{"formula": "SbNbC2", "case": "isolated sheet, 2L, θ = 180°, Sb atop Nb", "xc": "LDA", "binding energy of the two layers [J/m²]": 0.678}
{"formula": "hexagonal AsTeCl", "sg": "P63mc, hexagonal", "xc": "r2SCAN+D4", "density [g/cm³]": 4.87, "energy above competing phases [meV/atom]": 3}
{"formula": "monoclinic BiSbTe3", "sg": "C2/m, monoclinic", "case": "isolated sheet, 2 monolayers", "xc": "PET-OMAD-S+D3(BJ) (machine-learned potential)", "cleavage energy [J/m²]": 0.76}
{"formula": "Li2Be3Si", "sg": "R-3m", "xc": "phonons alone in r2SCAN, at 300 K", "mean free path of electrons at 300 K in r2SCAN [nm]": 19.5}